Computed values

At the DFT (r2SCAN) level, CoCrS3 (space group P21/m, #11) shows an average phonon frequency of 261 1/cm, a Debye temp. (from avg. phonon frequency) of 502 K, a maximum phonon gap of 0 1/cm, a vibrational energy at 0 K of 48.6 meV atom⁻¹ and a specific heat at constant volume at 298 K of 0.523 J/(g K).
At the DFT (r2SCAN) level, NaSrRhH6 (space group F-43m) shows a Na phonon band center of 143 1/cm, a Sr phonon band center of 123 1/cm, a Rh phonon band center of 167 1/cm and a H phonon band center of 1086 1/cm.
According to r2SCAN+rVV10, HgC4N2H4Cl2 (space group Imma, #74) has a Hg phonon band center of 67 1/cm, a C phonon band center of 841 1/cm, a N phonon band center of 711 1/cm, a H phonon band center of 1657 1/cm and a Cl phonon band center of 137 1/cm.
At the r2SCAN+rVV10 level, Ca2MgSbAs (space group Cmc21, #36) shows a Ca phonon band center of 161 1/cm, a Mg phonon band center of 238 1/cm, a Sb phonon band center of 107 1/cm and an As phonon band center of 136 1/cm.
At the DFT (r2SCAN) level, Nb2Ir2InSb (space group I-42d, #122) shows a Nb phonon band center of 194 1/cm, an Ir phonon band center of 140 1/cm, an In phonon band center of 154 1/cm and a Sb phonon band center of 166 1/cm.
According to DFT (r2SCAN), CuPtGaO4 (space group Imma) has a Cu phonon band center of 115 1/cm, a Pt phonon band center of 198 1/cm, a Ga phonon band center of 232 1/cm and an O phonon band center of 477 1/cm.
According to DFT (r2SCAN), Ag2AlBO4 (space group I-4, #82) has an Ag phonon band center of 87 1/cm, an Al phonon band center of 467 1/cm, a B phonon band center of 777 1/cm and an O phonon band center of 495 1/cm.
At the DFT (r2SCAN) level, SrUO4 (space group Pbcm, #57) shows a Sr phonon band center of 120 1/cm, a U phonon band center of 163 1/cm and an O phonon band center of 368 1/cm.
At the DFT (r2SCAN) level, BeIn2S4 (space group I-42m, #121) shows a Be phonon band center of 476 1/cm, an In phonon band center of 126 1/cm and a S phonon band center of 254 1/cm.
At the DFT (r2SCAN) level, LuCoGa5 (space group P4/mmm, #123) shows a Lu phonon band center of 118 1/cm, a Co phonon band center of 211 1/cm and a Ga phonon band center of 151 1/cm.
At the DFT (r2SCAN) level, Ca2SnO4 (space group Pbam, #55) shows a Ca phonon band center of 240 1/cm, a Sn phonon band center of 204 1/cm and an O phonon band center of 412 1/cm.
According to DFT (r2SCAN), Ba7Sn(BO3)6 (space group R-3, #148) has a Ba phonon band center of 100 1/cm, a Sn phonon band center of 207 1/cm, a B phonon band center of 880 1/cm and an O phonon band center of 448 1/cm.